Mg<sub>2</sub>Rh (space group I4/mmm, no. 139) was studied in r²SCAN, where its elastic compliance sum S<sub>11</sub> + S<sub>12</sub> at 0 K equals 8.39 1/TPa, its elastic compliance constant s<sub>13</sub> at T = 0 K equals -7.31 1/TPa and its elastic compliance constant s<sub>33</sub> at T = 0 K equals 29.0 1/TPa. Within r²SCAN, tetrapalladium sulfide (space group P-42<sub>1</sub>c, no. 114) is found to have an elastic compliance sum S<sub>11</sub> + S<sub>12</sub> at 0 K of 5.82 1/TPa, an elastic compliance constant s<sub>13</sub> at T = 0 K of -3.83 1/TPa and an elastic compliance constant s<sub>33</sub> at T = 0 K of 10.3 1/TPa.